monoclinic Np$_2$FrF$_8$ [No. 12] | r2SCAN+U | m(Np) 3.09 Bohr magnetons
BaEuCl2F2 [P4mm] | DFT (r2SCAN) | m(Eu) 6.79 Bohr magnetons
trigonal Ni$_2$CaF$_6$ [No. 162] | r2SCAN+U | m(Ni) 1.75 Bohr magnetons | m(F) 0.06 Bohr magnetons
RbGdMo2O8 [P-3m1] | DFT (r2SCAN) | m(Gd) 6.85 Bohr magnetons